{"formula": "Cs2Au2Cd3", "sg": "C2/m", "xc": "r2SCAN", "formation energy per atom [eV/atom]": -0.25}
{"formula": "BeSiAsP", "sg": "Cc", "case": "T/K = 300", "xc": "r2SCAN", "lattice thermal conductivity along the a axis within a single 100 nm grain [W/(m·K)]": 19, "lattice thermal conductivity along the b axis within a single 100 nm grain [W/(m·K)]": 18, "lattice thermal conductivity along the c axis within a single 100 nm grain [W/(m·K)]": 20}
{"formula": "Hf2SnSb3", "sg": "P-4m2", "xc": "r2SCAN", "ħω_p (intraband, unscreened) [eV]": 3.66, "smallest principal value of unscreened ħω_p [eV]": 2.25, "lowest plasmon excitation energy [eV]": 16.73, "solar absorptance α_s (opaque) [%]": 48, "daylight transmittance of a 10 nm film [%]": 18, "spectral extent of optical hyperbolicity [eV]": 0.00}
{"formula": "YRhO3", "sg": "Pnma", "xc": "r2SCAN", "root-mean-square displacement of Y along one axis at 298 K [Å]": 0.068, "root-mean-square displacement of Rh along one axis at 298 K [Å]": 0.054, "root-mean-square displacement of O along one axis at 298 K [Å]": 0.079}
{"formula": "NaAlSiS4", "sg": "Cmcm", "xc": "r2SCAN", "electronic band gap at the r2SCAN level without SOC [eV]": 2.85}
{"formula": "Ba4O3", "sg": "P-43m", "case": "free carriers (electrons)", "xc": "HSE06 with spin–orbit coupling", "Seebeck coefficient (1e+18 cm⁻³ doping, 300 K) [μV/K]": -554, "Seebeck coefficient (1e+19 cm⁻³ doping, 300 K) [μV/K]": -357, "Seebeck coefficient (1e+20 cm⁻³ doping, 300 K) [μV/K]": -168, "Seebeck coefficient (1e+21 cm⁻³ doping, 300 K) [μV/K]": -39}
{"formula": "V3Ni4Si4", "sg": "Immm", "case": "Ga substituting for Si (8-fold site), 1 in 12", "xc": "BLYP", "remark": "doubtful: it includes the strain energy of another functional's geometry", "substitutional energy [eV]": 0.72}
{"formula": "4H-carborundum", "case": "Ti at an interstitial site (Ti_{i})", "xc": "r2SCAN with HSE06 band edges", "number of unpaired electrons in the +4 charge state": 0.00, "number of unpaired electrons in the +3 charge state": 1, "number of unpaired electrons in the +2 charge state": 2, "number of unpaired electrons in the +1 charge state": 3, "number of unpaired electrons in the 0 charge state": 2}
{"formula": "SmSeCl", "sg": "Pmmn", "xc": "r2SCAN+rVV10", "m_e* [m₀]": 0.83}
{"formula": "Y2Sc3N5", "sg": "R3m", "xc": "MACE-MPA-0 (machine-learned potential)", "formation energy per atom [eV/atom]": -1.56}
{"formula": "Hf2TiNi4Sb4", "sg": "I-42m", "xc": "r2SCAN", "band gap pressure coefficient [meV/GPa]": -0.6, "theoretical change in band gap per unit volumetric strain [eV]": 0.08, "theoretical direct band gap deformation potential ∂E_g,dir/∂ln V [eV]": -1.06, "inverse volume compressibility [GPa]": 123}
{"formula": "LiLuTeS", "sg": "P3m1", "xc": "r2SCAN+rVV10 shifted to the HSE06 gap", "theoretical onset–gap separation (E_onset − E_gap) [eV]": 1.13, "direct absorption onset at α = 10 μm⁻¹ [eV]": 3.61, "589 nm absorption coefficient due to k-conserving transitions [per μm]": 0.00, "limiting efficiency of a 0.5-micrometre-thick solar cell based on the direct absorption spectrum [%]": 0.6}
{"formula": "monoclinic As2Te3(201)/stannite-type Cu2CdGeTe4(001) interface", "xc": "r2SCAN+rVV10 with HSE06 band edges", "valence-band edge of As2Te3 above that of Cu2CdGeTe4 [eV]": -0.44, "conduction-band edge of As2Te3 above that of Cu2CdGeTe4 [eV]": -0.30}
{"formula": "Pr2Te4O11", "sg": "C2/c", "xc": "rev-vdW-DF2", "formation energy per atom [eV/atom]": -1.93}
{"formula": "SnC9Si2", "sg": "P-4m2", "case": "uniaxially strained by +3.6% along [110], zero transverse strain", "xc": "r2SCAN", "remark": "doubtful: the gap is so narrow that the bands may be crossed or inverted", "theoretical band-gap energy [eV]": 0.06}
{"formula": "tristrontium tungstate", "sg": "R-3", "case": "Nb on the W site (Nb_{W}), 3b (0, 0, 0.5)", "xc": "r2SCAN with HSE06 band edges", "ZPL position for electron capture by a center of charge 0 [eV]": 3.63, "relaxation energy for electron capture in charge state 0 [eV]": 1.31, "mean phonon energy ħω for electron capture at q = 0 [meV]": 49, "lower bound on the electron–phonon coupling strength (Huang–Rhys S) for electron capture at defect charge 0": 26.9, "configuration-coordinate crossing-point barrier for electron capture by the 0 charge state [eV]": 1.04, "emission peak energy for radiative electron capture in charge state 0 [eV]": 2.33}
{"formula": "InAlSe3", "sg": "R32", "xc": "r2SCAN", "volumetric mass density [g/cm3]": 5.437, "average nearest-neighbor distance ⟨d_NN⟩ [Å]": 2.599, "length of lattice vector a [Å]": 6.684, "unit cell dimension c [Å]": 17.94, "mean distance d_avg of the 4 nearest atoms from the Se site [Å]": 2.670}
{"formula": "Hg3ZrS2F6", "sg": "P-3m1", "xc": "r2SCAN", "ab-plane hole mass [m₀]": 4.3, "effective hole mass along the crystallographic c axis [m₀]": 2.6}
{"formula": "cadmium(II) sulfide", "sg": "R3m", "xc": "r2SCAN+rVV10", "B/G": 3.93, "longitudinal acoustic velocity [km s⁻¹]": 4.20, "transverse sound velocity [km s⁻¹]": 1.83, "mean acoustic wave velocity [km s⁻¹]": 2.06, "Debye temperature θ_D [K]": 210, "lower limit of lattice thermal conductivity [W/(m·K)]": 0.51, "expt.": "CdS (P63mc): Debye temperature 215 K (from elastic constants, low-temperature limit, T = 0); CdS (hexagonal, point group 6mm, P63mc): longitudinal speed of sound 4500 m/s (single crystal, extensional mode), transverse speed of sound 1800 m/s (single crystal, shear mode)"}
{"formula": "TiNb2MoN4", "sg": "P3m1", "xc": "PET-OMat-S (machine-learned potential)", "min. optical phonon freq. at Γ (imag. as negative) [cm^-1]": 121.2}
{"formula": "TaNiRhPt", "sg": "I-4m2", "xc": "r2SCAN", "average volume per atom [Å^3/atom]": 14.2}
{"formula": "Rb2K2CdAs2", "sg": "R-3m", "xc": "r2SCAN+rVV10", "formation energy relative to the convex hull [meV atom⁻¹]": 1, "cohesive energy E_c [eV/atom]": 2.09, "volumetric mass density [g/cm3]": 3.04}
{"formula": "Cu0.75Ni0.25Nb2O6", "sg": "Pbcn", "case": "random-alloy phase", "xc": "r2SCAN+U", "mean first-shell distance R for Ni–O pairs [Å]": 2.08, "mean first-shell distance R for Cu–O pairs [Å]": 2.09}
{"formula": "BaAgP3O9", "sg": "P212121", "case": "C on the O site (C_{O}), 4a position with (x, y, z) = (0.08, 0.4, 0.77)", "xc": "HSE06", "remark": "further charges may be stable", "(0/-) defect level below the bottom of the conduction band [eV]": 3.69, "(-/2-) defect level above the top of the valence band [eV]": 3.44, "(-/2-) defect level below the bottom of the conduction band [eV]": 1.69}
{"formula": "Cu3SbS3", "sg": "P212121", "xc": "r2SCAN with spin–orbit coupling", "valence-band spin splitting [meV]": 24, "spin-splitting parameter α of the valence band [eV Å]": 0.19, "SOC-induced conduction-band spin splitting [meV]": 19}
{"formula": "glassy O-Al (40 at.% Al, balance O)", "case": "B on the Al site (B_{Al})", "xc": "HSE06", "remark": "this method failed its lab check; a learned potential made the glass; often metastable; the carrier often lies away from the defect", "site-to-site standard deviation of the ε(0/-1) transition level relative to the valence band maximum [eV]": 0.17}
{"formula": "amorphous Si38H29C21N12 at 2.510 g/cm³", "xc": "r2SCAN+rVV10", "remark": "a learned potential made the glass; this method failed its lab check; its conductivities tend to be low", "κ_AF at 100 K [W/(m·K)]": 0.405, "κ_AF at 150 K [W/(m·K)]": 0.628, "κ_AF at 200 K [W/(m·K)]": 0.795, "κ_AF at 250 K [W/(m·K)]": 0.920, "κ_AF at 400 K [W/(m·K)]": 1.15, "κ_AF at 500 K [W/(m·K)]": 1.22}
{"formula": "MgV2S4", "sg": "Pnnm", "xc": "r2SCAN+rVV10 with independent particles and HSE06's gap, at long wavelengths", "Δn(ω→0) in the IPA": 0.923, "long-wavelength refractive index (IPA)": 3.40}
{"formula": "YNiZnSi2(100)", "sg": "I-4m2", "case": "5.9-Å-thick slab", "xc": "r2SCAN", "γ_surf [J m⁻²]": 1.67}
{"formula": "palladium", "case": "ε_biax = +1.6% in the (110) plane, all other strains zero", "xc": "EAM (force field)", "E(ε) − E(0) [meV atom⁻¹]": 9.510, "average in-plane stress (σ_xx + σ_yy)/2 (tensile > 0) [GPa]": 6.200}
{"formula": "rhombohedral boron nitride", "case": "-0.75% biaxial strain parallel to (0001)", "xc": "rev-vdW-DF2", "E(ε) − E(0) [meV atom⁻¹]": 3.526, "average in-plane stress (σ_xx + σ_yy)/2 (tensile > 0) [GPa]": -8.416}
{"formula": "Cd5HgO6", "sg": "C2/m", "case": "Ga substituting for Cd (site 2 of 3), 1 in 15", "xc": "HISS", "D(E) averaged from about 0.4 eV below to about 0.4 eV above E_F [states/eV per atom]": 0.034}